First-principles data

compound & symmetry & functional & density of states at the Fermi energy including spin-orbit interaction [per eV per atom] \\
\hline
cubic NiRhZnSn & F$\bar{4}$3m, No. 216 & DFT-r2SCAN & 0.61 \\
tetragonal Ba$_{2}$AgAl$_{3}$Sn$_{4}$ & P$\bar{4}$m2, No. 115 & DFT-r2SCAN & 0.30 \\